DFT results

r2SCAN meta-GGA run on TiAg2Zn4 in Cmmm finished: distance between nearest zinc atoms = 2.65 angstrom, nearest-neighbour Ag–Zn distance = 2.76 angstrom, nearest-neighbour Ti–Zn distance = 2.78 angstrom
r2SCAN+rVV10 run on Ba2Au3GaSb4 in P-4m2, no. 115 finished: number of 5p electrons per barium atom in filled states = 6.0, occupied Ba 5p band center relative to the Fermi level = -14.15 eV, number of 5d electrons per gold atom in filled states = 9.7, occupied Au 5d band center relative to the Fermi level = -5.01 eV, number of 4s electrons per gallium atom in filled states = 1.5, occupied Ga 4s band center relative to the Fermi level = -5.93 eV
r2SCAN+SOC run on ScTaS4 in P2/m, no. 10, positive charge carriers (holes) (remark: The undoped crystal's own electrons and holes change the coefficient by 10 μV/K or more up to 10¹⁸ per cm³ at 300 K, up to 10¹⁹ at 600 K and up to 10²⁰ at 900 K, and the second set's often at heavier doping and lower temperature too. Those values, of which some even have their sign reversed, hang on the gap, and on giving electrons and holes the same relaxation time. r2SCAN usually makes a gap too narrow. HSE06 gives these bands a gap of 0.70 eV) finished: (PF/τ)_max (300 K) = 14 ×10¹⁰ W/(m K² s), (PF/τ)_max (600 K) = 34 ×10¹⁰ W/(m K² s), (PF/τ)_max (900 K) = 59 ×10¹⁰ W/(m K² s)
r2SCAN meta-GGA run on Y6PS5 in C2/m, no. 12 finished: incompressibility = 95 GPa
r2SCAN meta-GGA run on ZrRhAu2 in I4/mmm finished: number of 4d electrons per zirconium atom in filled states = 3.0, occupied Zr 4d band center relative to the Fermi level = -3.43 eV, number of 4d electrons per rhodium atom in filled states = 8.5, occupied Rh 4d band center relative to the Fermi level = -2.58 eV, number of 5d electrons per gold atom in filled states = 9.6, occupied Au 5d band center relative to the Fermi level = -5.44 eV
HSE06 hybrid DFT run on CaGa4O7 in C2/c, no. 15 finished: calculated largest eigenvalue gap in the neighborhood of the Fermi level = 4.486 eV, calculated gap between the highest occupied and lowest unoccupied levels = 4.486 eV
r2SCAN+U+rVV10 shifted to the HSE06 gap run on Na2TlTiCl6 in P1, no. 1 finished: calculated absorption threshold measured from the band-gap energy = 0.15 eV, threshold energy for direct absorption of 10 per micrometer = 4.70 eV, optical absorption coefficient for vertical transitions at a wavelength of 589 nm = 0.00 per μm, photovoltaic efficiency limit of a 0.5 μm film from direct optical transitions = 2.8 %
r2SCAN meta-GGA run on Mg2Cd3ZnSe6 in C222, no. 21 finished: lowest ω_opt(Γ) (< 0 if imaginary) = 47.84 1/cm, average lattice thermal conductivity at 300 K = 5.913 W/(m K), directionally averaged lattice thermal conductivity at 300 K without isotope scattering = 6.061 W/(m K)
r2SCAN meta-GGA run on Heusler Pd2ZrIn finished: DOS at the Fermi level = 0.65 per eV per atom
r2SCAN with HSE06 band edges run on Zr2Pt2GaSb in I-42d, no. 122, V_Pt defect, growth conditions giving the lowest defect formation energy finished: defect formation energy at mid-gap = 1.59 eV
HSE06 hybrid DFT run on C18H18Br2N2 in P21/c, no. 14, O_N defect finished: E(+/0) - E_VBM = 1.59 eV, donor ionization energy (+/0) = 2.56 eV
r2SCAN+U+rVV10 run on Tl2MnSnCl6 in R-3 finished: energy separation to the next valence band of the same spin = 0.32 eV
HSE06 hybrid DFT run on BeP2N4 in I-42d, temperature: 300 finished: lattice thermal conductivity along the c axis at 300 K (BTE, HSE06) = 162.91 W/(m K)
r2SCAN with HSE06 band edges run on CuMg2InS4 in I-42m, no. 121, Al_Mg defect (remark: further charges may be stable) finished: unpaired electron count at charge +1 = 0.00, unpaired electron count at charge 0 = 1
DFT (PBEsol) run on Li16Cu5Al11 in F-43m, no. 216 finished: formation energy per atom = -0.2 eV atom⁻¹
DFT-LDA run on inverse perovskite Ca3SnO, Cl_O defect, 1/7 substitution (remark: doubtful: it includes the strain energy of another functional's geometry) finished: energy of substitution = 4.1 eV
full matrix elements in PBEsol, on HSE06's bands run on rutile-type SiO2, carriers: electrons finished: μ_e from full e–ph matrix elements = 390 cm²/(V s)
r2SCAN meta-GGA run on LuRuGe in Pnma, (102) surface finished: γ_surf = 1.6 J m-2
r2SCAN meta-GGA run on TaVSi in P-62m, no. 189 finished: imaginary dielectric function ε_2 (interband only) at 0.5 eV = 51, imaginary dielectric function ε_2 (interband only) at 0.75 eV = 34, imaginary dielectric function ε_2 (interband only) at 1 eV = 31, imaginary dielectric function ε_2 (interband only) at 1.25 eV = 28, imaginary dielectric function ε_2 (interband only) at 1.5 eV = 29, imaginary dielectric function ε_2 (interband only) at 2 eV = 33
r2SCAN meta-GGA run on Nb12MnAl3 in Pmmm, no. 47 finished: manganese electric field gradient (V_zz) = 0.22 ×10²¹ V/m², asymmetry parameter η of the Mn EFG tensor = 0.69, unsigned quadrupole coupling constant (QCC) of Mn = 1.79 MHz, max. NQR freq. (Mn) = 0.498 MHz
r2SCAN meta-GGA run on BaSr2Ca in Fm-3m, (100) surface, ending in BaCa over 2 Sr finished: work function φ = 2.5 eV
r2SCAN meta-GGA run on La2RuP in Amm2, no. 38 finished: resistivity–mean free path product along the worst axis = 44.8 ×10⁻¹⁶ Ω m²
r2SCAN meta-GGA run on Cs2Ca(TeO3)2 in R-3m finished: formation energy relative to the convex hull = 7 meV/atom, E_coh per atom = 4.12 eV atom⁻¹, mass density = 4.75 g/cm3, SOC-corrected formation energy = -1.835 eV atom⁻¹
r2SCAN+rVV10 run on BaBiP in Cmcm finished: barium electric field gradient (V_zz) = 2.02 ×10²¹ V/m², asymmetry parameter η of the Ba EFG tensor = 0.16, unsigned quadrupole coupling constant (QCC) of Ba = 11.5 MHz, max. NQR freq. (Ba) = 5.80 MHz, bismuth electric field gradient (V_zz) = -90.5 ×10²¹ V/m², asymmetry parameter η of the Bi EFG tensor = 0.11